Calculated properties

| crystal | symmetry | method | band gap by QSGW with the vertex [eV] | least direct gap by QSGW with the vertex [eV] |
|---|---|---|---|---|
| Mg2SeS | R-3m | QSGW with the vertex | 4.05 | 4.75 |